First-principles data

r2SCANh predicts that Ga₃₁InO₄₈ (space group #1) has a unit cell volume (80 atoms) of 749.6 Å³.
r2SCAN meta-GGA predicts that O₃Tc₂ (space group #167) has a unit-cell volume (hexagonal axes) of 306.3 Å³, a number of atoms in the cell of 30 and a volume per atom of 10.21 Å³.
HSE06 hybrid DFT predicts that Ca2CoIrO6 (space group P21/c) has a conventional cell volume of 229.4 Å³ and a number of formula units Z of 2.
MACE-MPA-0 (machine-learned potential) predicts that TiMoNbO6 (space group P-31c) (remark: not the ground state) has a volume of the conventional unit cell (18 atoms) of 214.9 Å³ and a volume per atom of 11.94 Å³.
DFT (PBEsol) gives Au₂CoNb (space group #123) a cell volume (Z = 1) of 61.84 Å³ and a volume per atom of 15.46 Å³.
HSE06 hybrid DFT gives La₂O₁₂Te₃ (space group #15) a unit-cell volume of 1038 Å³ and a number of atoms in the cell of 68.
HISS+SOC gives D022 Al₃Ta a unit cell volume of 124.3 Å³ and a number of formula units Z of 2.
r2SCAN meta-GGA gives Bi₂Li₈O₁₂PbZn (space group #3) a unit cell volume (Z = 1) of 244.6 Å³.
r2SCAN meta-GGA predicts that Pb₂S₃SeSn₂ (space group #8) has a unit cell volume (16 atoms) of 420.5 Å³ and a volume per atom of 26.28 Å³.
PBEsol+D3 gives CsNaCdS2 (space group I-4m2) a volume of the unit cell of 265.5 Å³, a number of formula units Z of 2 and a volume per atom of 26.55 Å³.
r2SCAN meta-GGA gives CoNiSe₂ (space group #164) a unit cell volume (Z = 1) of 66.36 Å³ and a volume per atom of 16.59 Å³.
DFT (PBEsol) gives CsH₆IrPb (space group #156) a cell volume V (9 atoms) of 135.1 Å³.
r2SCAN meta-GGA gives Ba₂Cd₉Zn₈ (space group #166) a unit cell volume (hexagonal axes) of 1220 Å³, a number of atoms in the cell of 57 and a volume per atom of 21.41 Å³.
HSE06 hybrid DFT gives AuCa₈Pd₃ (space group #89) a volume of the unit cell of 345.5 Å³, a number of atoms in the cell of 12 and a volume per atom of 28.79 Å³.
SevenNet-l3i5 (machine-learned potential) gives perovskite CuF₃Rb (space group #140) a volume of the unit cell (20 atoms) of 301.4 Å³.
r2SCAN+rVV10 predicts that SnS2 (space group I-42d) has a unit-cell volume (Z = 4) of 324.4 Å³ and a volume per atom of 27.03 Å³.
r2SCAN meta-GGA predicts that GeO₄Sn (space group #88) has a volume of the unit cell of 249.4 Å³, a number of formula units Z of 4 and a volume per atom of 10.39 Å³.
DFT (PBE) gives O₆Pb₂TiZr (space group #123) a unit cell volume (10 atoms) of 135.6 Å³ and a volume per atom of 13.56 Å³.
HSE06 hybrid DFT gives Cu₂P₂Zr (space group #164) a unit-cell volume (5 atoms) of 77.63 Å³.
r2SCAN+rVV10 predicts that CuNiSiZn₂ (space group #10) has a volume of the conventional unit cell (Z = 2) of 131.3 Å³ and a volume per atom of 13.13 Å³.
r2SCAN meta-GGA gives Pd8Zr12N9 (space group R-3) a cell volume V (hexagonal axes) of 1218 Å³ and a number of formula units Z of 3.
r2SCAN meta-GGA predicts that Ge₃Ni₅ (space group #193) has a unit cell volume (16 atoms) of 196.3 Å³.
r2SCAN meta-GGA gives Cu₂NiTi (space group #11) a cell volume V (8 atoms) of 98.96 Å³.
DFT (PBE) gives AsGa₃In₃P₄Sb (space group #6) a cell volume (12 atoms) of 306.4 Å³.
optB88-vdW gives PtGeS2Se (space group C2/m) a volume of the conventional unit cell (20 atoms) of 464.1 Å³.
r2SCAN meta-GGA gives Cr₂N₄NbTi (space group #8) a unit-cell volume (16 atoms) of 153.0 Å³ and a volume per atom of 9.560 Å³.
PET-MAD-S 1.6 (machine-learned potential) gives HfTaCSi (space group R3m) a unit cell volume (hexagonal axes, Z = 3) of 174.7 Å³.
DFT (PBEsol) gives Cu₂Ga₂HfIr₂Ti (space group #115) a unit-cell volume (8 atoms) of 115.5 Å³.
SevenNet-l3i5 (machine-learned potential) predicts that CsH₂N (space group #11) (remark: doubtful: it relaxed to a cell whose proportions differ from the given one's by over 8%) has a unit-cell volume of 162.5 Å³, a number of atoms in the cell of 8 and a volume per atom of 20.32 Å³.
r2SCAN meta-GGA gives CN₂Ta₂Ti (space group #156) a volume of the unit cell of 64.40 Å³ and a number of formula units Z of 1.
SevenNet-l3i5 (machine-learned potential) predicts that Co₄Ni₃Ru (space group #12) has a cell volume V (Z = 2) of 177.9 Å³.
r2SCAN meta-GGA predicts that La₂MgO₄ (space group #138) has a volume of the unit cell (28 atoms) of 385.8 Å³.